Computed values

* LaInIrO6(10-10) slab (P-31c), top layer In (out of InIrO2), then 2 O, IrO2 (out of InIrO2), 2 O, 2 La, 2 O and InIrO2, from the bulk band edges: r²SCAN surface electron affinity 4.82 eV
* Sr3CaHf4O12 (Pm), N_O, site 2c at 0.71 0.29 0.69: r2SCAN with HSE06 band edges (remark: further charges may be stable) transition level above valence band (+3/+2) 1.48 eV, transition level below conduction band (+3/+2) 4.42 eV
* Ti2Pt2GaSb (I-42d): r2SCAN+SOC (remark: The undoped crystal's own electrons and holes change the coefficient by 10 μV/K or more up to 10¹⁸ per cm³ at 600 K and up to 10¹⁹ at 900 K, and the second set's often at heavier doping and lower temperature too. Those values hang on the gap, and on giving electrons and holes the same relaxation time. HSE06 gives these bands a gap of 1.34 eV) undoped Seebeck coefficient (600 K) -179 μV/K, undoped Seebeck coefficient (900 K) -81 μV/K
* Pt3S2 (Pmmm): r2SCAN+rVV10 volume 17.7 Å³/atom
* Na3Ce2NpSe6 (C2/m): r2SCAN+rVV10 sizes of spin moments (with spin-orbit coupling, Ce) 1.02 μB, sizes of spin moments (with spin-orbit coupling, Np) 3.56 μB, net spin moment (with spin-orbit coupling) 5.85 μB per formula unit
* bcc Fe (Im-3m), +1% biaxial strain in the (110) plane: GGA-PBEsol magnetic moment 2.11 μB/atom [experiment: unstrained Fe (Im-3m): saturation moment per atom 2.2 μB (bulk)]
* hexagonal BaAgSb(0001) with a hexagonal WSe2(0001) overlayer: r2SCAN+rVV10 work of separation 0.467 J/m², shortest distance across 3.27 Å, interface dipole 2.56 eV
* Sr2FeNpO6 (P21/c): r2SCAN+U calculated least direct gap 1.34 eV, calculated band gap with spin-orbit coupling 0.95 eV